r2SCAN+rVV10 predicts that the P4/mbm V3B2(110)/P-3m1 CaMg2N2(0001) interface has a shortest nearest-neighbor distance across the interface of 1.75 Å and an interface dipole potential step ΔV of 2.02 eV.
PET-OMAD-S (machine-learned potential) gives half-Heusler RuTaSb (+3.6% uniaxial strain along [001], other dimensions held) an E_strained − E_unstrained of 19.82 meV per atom and a σ (uniaxial, tension positive) of 8.741 GPa.